Crystal, Space group, Method, Average in-plane hole effective mass (r2SCAN) [m_0]
HfNBr, Pmmn, "derived from a calculation of effective masses (r2SCAN on HSE06+D3's structure, without spin-orbit coupling)", 0.44